Computed values

- tolbachite (cupric chloride): LDA total magnetic moment 0.00 μB/formula unit
- NiAl2O4 in Imma: r²SCAN+U total spin moment per formula unit 0.00 μB
- AuSn2 in Pbca: r²SCAN total magnetic moment 0.00 μB per formula unit
- Sr$_{9}$In$_{3}$N$_{2}$ in P$\bar{3}$m1, No. 164: r²SCAN magnetic moment 0.00 μB per formula unit